Calculated properties

According to r2SCAN meta-GGA, Hf4ZnAl (space group C2/m) has an interband ε2 at 0.5 eV of 24, an interband ε2 at 0.75 eV of 19, an interband ε2 at 1 eV of 24, an interband ε2 at 1.25 eV of 27, an interband ε2 at 1.5 eV of 21 and an interband ε2 at 2 eV of 25. According to r2SCAN meta-GGA, Sr2PdF6 (space group Cmce) (T = 300 K) has a phonon frequency at 50% of cumulative κ_lat (grain size 100 nm) of 54 cm^-1 and a phonon frequency at 90% of cumulative κ_lat (grain size 100 nm) of 176 cm^-1. According to PET-OMAD-S (machine-learned potential), Sb6MoO12 (space group R-3) has an elastic constant C11 of 14.54 GPa, an elastic constant C12 of 11.53 GPa, an elastic constant C13 of 17.99 GPa, an elastic constant C33 of 122.0 GPa and an elastic constant C44 of 18.83 GPa. At the rev-vdW-DF2 level, RuIn3 (space group P42/mnm) shows a computed minimum direct band gap of 0.55 eV. According to r2SCAN meta-GGA, LiMgInCl6 (space group P-31c) has a V/N of 23 Å³/atom. According to MVS, 4H-ZnS (uniaxial [11-20] strain of +2%) has a computed Eg^dir of 3.321 eV. Experiment gives unstrained ZnS (4H, P63mc) a band gap of 3.85 eV. According to r2SCAN+U, CoAuO2 (space group P63/mmc) has a 298 K rms displacement ⟨u_c²⟩^(1/2) of cobalt atoms of 0.053 Å, a r.m.s. amplitude of thermal vibration of Co transverse to the c-axis at T = 298 K of 0.050 Å, a 298 K rms displacement ⟨u_c²⟩^(1/2) of gold atoms of 0.058 Å, a r.m.s. amplitude of thermal vibration of Au transverse to the c-axis at T = 298 K of 0.067 Å, a 298 K rms displacement ⟨u_c²⟩^(1/2) of oxygen atoms of 0.062 Å and a r.m.s. amplitude of thermal vibration of O transverse to the c-axis at T = 298 K of 0.063 Å. According to r2SCAN meta-GGA, Rb2PbPuO6 (space group R-3m) has a magnitude of the Pu spin magnetic moment with spin-orbit coupling of 1.13 Bohr magnetons. At the GFN1-xTB (tight binding) level, cubic MgTi2O4 (uniaxial [001] strain of +1%) shows a density of states within about 0.4 eV of the Fermi energy of 1.105 states/eV per atom, a ΔE vs. the undeformed cell of 0.124 meV atom⁻¹ and an axial stress under uniaxial loading (tensile positive) of 0.408 GPa. At the r2SCAN meta-GGA level, Y2HfN3 (space group P-3m1) shows a dNN(Hf–N) of 2.28 Å and a dNN(Y–N) of 2.39 Å. At the r2SCAN with HSE06 band edges level, C_O in y-Y2Si2O7 (site 2e, (x, y, z) = (0.99, 0.25, 0.34), μ limit with the lowest defect E_form) (remark: further charges may be stable) shows a formation energy at the VBM for charge state -2 of 12.43 eV. According to HSE12s, V2CTe (space group P63/mmc) has a density of states within about 0.2 eV of the Fermi energy of 0.422 states/eV per atom.